{"formula": "Au₂Ni₂Se₅", "sg": "Pm", "xc": "r2SCAN+rVV10", "volume of the unit cell [Å³]": 337.9, "number of formula units Z": 2}
{"formula": "AlGaO₃", "sg": "Cm", "xc": "DFT (PBE)", "unit-cell volume (20 atoms) [Å³]": 206.4}